WRh3 (No. 194) was studied in r²SCAN, where its per-atom electron population of the occupied W(5d) states equals 4.7, its normalized first moment of the occupied W 5d projected density of states about EF equals -3.57 eV, its per-atom electron population of the occupied Rh(4d) states equals 8.2 and its normalized first moment of the occupied Rh 4d projected density of states about EF equals -3.45 eV.
C26H32N4NiO4P2S4 (No. 2) was studied in r2SCAN+rVV10, where its per-atom electron population of the occupied C(2p) states equals 2.8, its barycentre of the filled part of the C 2p band referenced to the valence band edge Ev equals -5.85 eV, its per-atom electron population of the occupied P(3p) states equals 1.7, its barycentre of the filled part of the P 3p band referenced to the valence band edge Ev equals -5.76 eV, its per-atom electron population of the occupied O(2p) states equals 4.3 and its barycentre of the filled part of the O 2p band referenced to the valence band edge Ev equals -5.50 eV.
cubic Laves phase EuRh2 was studied in r²SCAN, where its per-atom electron population of the occupied Eu(5d) states equals 1.8, its normalized first moment of the occupied Eu 5d projected density of states about EF equals -2.34 eV, its per-atom electron population of the occupied Eu(4f) states equals 6.7, its normalized first moment of the occupied Eu 4f projected density of states about EF equals -0.34 eV, its per-atom electron population of the occupied Rh(4d) states equals 8.2 and its normalized first moment of the occupied Rh 4d projected density of states about EF equals -2.27 eV.
Within r²SCAN, MnHf3N4 (No. 139) is found to have a per-atom electron population of the occupied Mn(3d) states of 5.3, a normalized first moment of the occupied Mn 3d projected density of states about EF of -3.22 eV, a per-atom electron population of the occupied Hf(5d) states of 2.3, a normalized first moment of the occupied Hf 5d projected density of states about EF of -4.86 eV, a per-atom electron population of the occupied N(2p) states of 4.2 and a normalized first moment of the occupied N 2p projected density of states about EF of -5.39 eV.
Sc2ZrIn3 (No. 123) was studied in r²SCAN, where its per-atom electron population of the occupied Sc(3d) states equals 1.9, its normalized first moment of the occupied Sc 3d projected density of states about EF equals -1.40 eV, its per-atom electron population of the occupied Zr(4d) states equals 3.1, its normalized first moment of the occupied Zr 4d projected density of states about EF equals -1.55 eV, its per-atom electron population of the occupied In(5s) states equals 1.1 and its normalized first moment of the occupied In 5s projected density of states about EF equals -5.99 eV.
RbBa2PtO4 (No. 139) was studied in r²SCAN, where its per-atom electron population of the occupied Rb(4p) states equals 5.9, its barycentre of the filled part of the Rb 4p band referenced to the valence band edge Ev equals -10.60 eV, its per-atom electron population of the occupied Ba(5p) states equals 5.9, its barycentre of the filled part of the Ba 5p band referenced to the valence band edge Ev equals -12.36 eV, its per-atom electron population of the occupied Pt(5d) states equals 7.9 and its barycentre of the filled part of the Pt 5d band referenced to the valence band edge Ev equals -3.22 eV.
telluronevskite (Bi3TeSe2) was studied in r2SCAN+rVV10, where its per-atom electron population of the occupied Bi(6s) states equals 1.9, its normalized first moment of the occupied Bi 6s projected density of states about EF equals -10.97 eV, its per-atom electron population of the occupied Bi(6p) states equals 2.6, its per-atom electron population of the occupied Te(5s) states equals 1.9, its normalized first moment of the occupied Te 5s projected density of states about EF equals -11.39 eV and its per-atom electron population of the occupied Te(5p) states equals 4.3.
MgZn2-type Cu2Cd was studied in r²SCAN, where its per-atom electron population of the occupied Cu(3d) states equals 9.8, its normalized first moment of the occupied Cu 3d projected density of states about EF equals -2.99 eV, its per-atom electron population of the occupied Cd(4d) states equals 10 and its normalized first moment of the occupied Cd 4d projected density of states about EF equals -9.29 eV.
Within r²SCAN, Pa2ZnSi3 (P-6m2) is found to have a per-atom electron population of the occupied Si(3p) states of 2.7 and a normalized first moment of the occupied Si 3p projected density of states about EF of -3.69 eV.
Within r²SCAN, TaNb2Ga (P4/mmm) is found to have a per-atom electron population of the occupied Ga(4p) states of 2.3 and a normalized first moment of the occupied Ga 4p projected density of states about EF of -2.80 eV.
Ba2Ir2InSn3 (No. 8) was studied in r²SCAN, where its per-atom electron population of the occupied In(5p) states equals 2.3, its normalized first moment of the occupied In 5p projected density of states about EF equals -2.76 eV, its per-atom electron population of the occupied Sn(5s) states equals 1.5, its normalized first moment of the occupied Sn 5s projected density of states about EF equals -7.42 eV, its per-atom electron population of the occupied Sn(5p) states equals 2.9 and its normalized first moment of the occupied Sn 5p projected density of states about EF equals -2.88 eV.
Within r²SCAN, Ba2GeIr3O12 (No. 166) is found to have a per-atom electron population of the occupied Ba(5p) states of 5.9, a normalized first moment of the occupied Ba 5p projected density of states about EF of -12.40 eV, a per-atom electron population of the occupied Ge(4s) states of 0.5, a normalized first moment of the occupied Ge 4s projected density of states about EF of -8.78 eV, a per-atom electron population of the occupied Ge(4p) states of 0.9 and a normalized first moment of the occupied Ge 4p projected density of states about EF of -6.07 eV.
Cs2BaInBi2 (No. 26) was studied in r2SCAN+rVV10, where its per-atom electron population of the occupied In(5p) states equals 1.9, its per-atom electron population of the occupied Bi(6s) states equals 1.8, its normalized first moment of the occupied Bi 6s projected density of states about EF equals -10.66 eV, its per-atom electron population of the occupied Bi(6p) states equals 4.2 and its normalized first moment of the occupied Bi 6p projected density of states about EF equals -1.96 eV.
Within r2SCAN+U, Rb2Y2NpO6 (C2/m) is found to have a per-atom electron population of the occupied Np(5f) states of 3.8, a barycentre of the filled part of the Np 5f band referenced to the valence band edge Ev of -0.87 eV, a per-atom electron population of the occupied O(2p) states of 4.9 and a barycentre of the filled part of the O 2p band referenced to the valence band edge Ev of -2.90 eV.
HfZr2RhAu2Al3 (No. 38) was studied in r²SCAN, where its per-atom electron population of the occupied Hf(5d) states equals 2.9, its normalized first moment of the occupied Hf 5d projected density of states about EF equals -2.38 eV, its per-atom electron population of the occupied Zr(4d) states equals 3.0, its normalized first moment of the occupied Zr 4d projected density of states about EF equals -2.12 eV, its per-atom electron population of the occupied Rh(4d) states equals 8.4 and its normalized first moment of the occupied Rh 4d projected density of states about EF equals -3.09 eV.
Within r²SCAN, Pd5InAl4 (No. 123) is found to have a per-atom electron population of the occupied Pd(4d) states of 9.4, a normalized first moment of the occupied Pd 4d projected density of states about EF of -3.97 eV, a per-atom electron population of the occupied In(5s) states of 1.0, a normalized first moment of the occupied In 5s projected density of states about EF of -6.80 eV, a per-atom electron population of the occupied In(5p) states of 2.1 and a normalized first moment of the occupied In 5p projected density of states about EF of -4.00 eV.
CsLiCdBr4 (No. 11) was studied in r2SCAN+rVV10, where its per-atom electron population of the occupied Cs(5p) states equals 6.0, its barycentre of the filled part of the Cs 5p band referenced to the valence band edge Ev equals -6.80 eV, its per-atom electron population of the occupied Cd(4d) states equals 10, its barycentre of the filled part of the Cd 4d band referenced to the valence band edge Ev equals -7.25 eV, its per-atom electron population of the occupied Br(4p) states equals 5.7 and its barycentre of the filled part of the Br 4p band referenced to the valence band edge Ev equals -1.32 eV.
Within r²SCAN, Y8FeGa2 (No. 12) is found to have a per-atom electron population of the occupied Ga(4p) states of 2.6 and a normalized first moment of the occupied Ga 4p projected density of states about EF of -1.80 eV.
Within r²SCAN, Ni6Ge2Si (No. 189) is found to have a per-atom electron population of the occupied Si(3p) states of 3.1 and a normalized first moment of the occupied Si 3p projected density of states about EF of -4.85 eV.
NbNi4Ga (C2/m) was studied in r²SCAN, where its per-atom electron population of the occupied Nb(4d) states equals 4.4, its normalized first moment of the occupied Nb 4d projected density of states about EF equals -3.21 eV, its per-atom electron population of the occupied Ni(3d) states equals 8.8, its normalized first moment of the occupied Ni 3d projected density of states about EF equals -2.06 eV, its per-atom electron population of the occupied Ga(4s) states equals 1.2 and its normalized first moment of the occupied Ga 4s projected density of states about EF equals -7.62 eV.
Ni2ZrSi (No. 194) was studied in r²SCAN, where its per-atom electron population of the occupied Ni(3d) states equals 8.8, its normalized first moment of the occupied Ni 3d projected density of states about EF equals -2.58 eV, its per-atom electron population of the occupied Zr(4d) states equals 3.1, its normalized first moment of the occupied Zr 4d projected density of states about EF equals -2.81 eV, its per-atom electron population of the occupied Si(3p) states equals 3.2 and its normalized first moment of the occupied Si 3p projected density of states about EF equals -3.98 eV.
Within r²SCAN, SrPd6SiAs3 (No. 187) is found to have a per-atom electron population of the occupied As(4p) states of 3.7 and a normalized first moment of the occupied As 4p projected density of states about EF of -3.98 eV.
Within r²SCAN, Ca2RuO4 (Cmce) is found to have a per-atom electron population of the occupied Ru(4d) states of 5.9, a normalized first moment of the occupied Ru 4d projected density of states about EF of -4.05 eV, a per-atom electron population of the occupied O(2p) states of 5.1 and a normalized first moment of the occupied O 2p projected density of states about EF of -4.13 eV.
Within r²SCAN, Ca6Au5Zn (No. 71) is found to have a per-atom electron population of the occupied Au(5d) states of 9.9, a normalized first moment of the occupied Au 5d projected density of states about EF of -4.70 eV, a per-atom electron population of the occupied Zn(3d) states of 10 and a normalized first moment of the occupied Zn 3d projected density of states about EF of -7.33 eV.